Q: What does r²SCAN give for Ag2MnInS4 in I-4?
A: The C_v(50 K) is 71.2 J/(mol K), the C_v(100 K) is 122.4 J/(mol K), the C_v(200 K) is 170.4 J/(mol K), the C_v(298 K) is 184.8 J/(mol K), the C_v(600 K) is 196.0 J/(mol K) and the C_v(1000 K) is 198.4 J/(mol K).

Q: What does r²SCAN give for BaFe2P2 in I4/mmm?
A: The hull distance is 0.0 meV atom⁻¹, the E_coh is 4.44 eV atom⁻¹, the density of states at the Fermi energy is 0.13 per eV per atom, the band-structure Sommerfeld coefficient γ_band is 1.50 mJ/(mol K²) and the density is 5.35 g/cm³.

Task: estimate the r²SCAN result for Sc4Co2Ga5 in P2/m, monoclinic.
Answer: hull distance 114 meV atom⁻¹, E_coh 4.10 eV atom⁻¹, density of states at the Fermi energy 0.51 per eV per atom, band-structure Sommerfeld coefficient γ_band 13.3 mJ/(mol K²) and density 5.67 g/cm³

Q: What does r²SCAN give for Hf4Pd3Pt in Pm?
A: The hull distance is 12 meV atom⁻¹, the E_coh is 6.24 eV atom⁻¹, the density of states at the Fermi energy is 0.66 per eV per atom, the band-structure Sommerfeld coefficient γ_band is 12.48 mJ/(mol K²), the density is 13.76 g/cm³ and the ΔE_f with SOC is -0.812 eV atom⁻¹.

Q: What does r2SCAN+rVV10 give for PuSe2Cl4 in P-1, triclinic?
A: The hull distance is 135 meV atom⁻¹, the E_coh is 3.45 eV atom⁻¹, the density of states at the Fermi energy is 0.81 per eV per atom, the band-structure Sommerfeld coefficient γ_band is 13.37 mJ/(mol K²), the density is 4.24 g/cm³ and the ΔE_f with SOC is -1.402 eV atom⁻¹.

As measured, La2Al2O6 (R-3c) has a heat capacity of 185.29 J/(mol K) (298 K). As measured, LaAlO3 (rhombohedral perovskite, R-3c) has a linear thermal expansion coefficient of 10 10⁻⁶/K (approximate value).
Q: What does r²SCAN give for LaAlO3 in P21/m?
A: The wavenumber of the lowest-lying optical phonon at the Brillouin zone centre (negative if imaginary) is 97.48 cm-1, the direction-averaged CLTE at 300 K is 6.434 ppm/K, the overall Grueneisen parameter (T = 300 K) is 1.060, the heat capacity at 300 K under constant pressure is 94.10 J/(mol K) and the entropy at 298.15 K is 94.10 J/(mol K).

Q: What does r²SCAN give for Y2ScNi9 in R-3m, rhombohedral?
A: The hull distance is 47 meV atom⁻¹, the E_coh is 4.84 eV atom⁻¹, the density of states at the Fermi energy is 0.71 per eV per atom, the band-structure Sommerfeld coefficient γ_band is 20.0 mJ/(mol K²) and the density is 7.56 g/cm³.

Task: estimate the r2SCAN, harmonic result for GaTi4N3 in P63/mmc, hexagonal.
Answer: first phonon band gap edge ratio from r2SCAN (upper/lower, 1 when there is no gap) 1.23, E_ZPE (r2SCAN) 68.6 meV atom⁻¹ and vib. entropy (298 K, r2SCAN) 137.6 J/(mol K)